antiperovskite Sc3AlC in Pm-3m; r2SCAN+rVV10; calculated VBM–CBM gap 0.00 eV